ThNBr (thorium nitride bromide) [#129]
functional: r2SCAN, of the electrons alone
refractive index n: 2.320
refractive index anisotropy (Δn): 0.246